First-principles data

RhNiAg2 in P4/mmm, No. 123 by r2SCAN (remark: another spin order may be lower) -> net moment 1.40 μB/formula unit
VMnCo4Ge2 in P4/mmm, No. 123 by r2SCAN -> magnetic moment per formula unit 8.0 μB
LiSc4Pt3 in I4/mmm, No. 139 by r2SCAN -> magnetic moment 0.00 μB/formula unit
Cu8HgMn7O16 in P-1, No. 2 by r²SCAN+U -> total magnetic moment per formula unit 27.00 μB
ruthenium disulfide in P-3m1, No. 164 by PBE+D3(BJ) -> net moment m per formula unit 0.45 Bohr magnetons
L10 FeNi by r2SCAN -> net moment m per formula unit 3.54 Bohr magnetons
Er2SbSe in R-3m, No. 166 by PBEsol (remark: another spin order may be lower) -> magnetic moment 4.99 μB/formula unit
Ba2PdGaSi2 in Pmm2, No. 25 by optB88-vdW -> magnetic moment per formula unit 0.00 μB
MnRh4Al3 in Pmmm by r2SCAN -> magnetic moment 4.57 μB per formula unit
NbRuCoAl9 in R3, No. 146 by SOGGA (remark: another spin order may be lower) -> total magnetization 1.47 μB per formula unit
PbSnSe2 in R-3m by r2SCAN -> total spin moment per formula unit 0.00 μB
ZrTiZn4 in F-43m, No. 216 by r²SCAN+rVV10 -> total magnetization 2.57 μB per formula unit